Compound & Symmetry & Functional & E_above_hull [meV per atom] & Atomization energy per atom [eV atom⁻¹] & Mass per unit volume [g cm⁻³] \\
\hline
Li2SrBr4 & C2/m & r2SCAN+rVV10 & 53 & 3.57 & 3.36 \\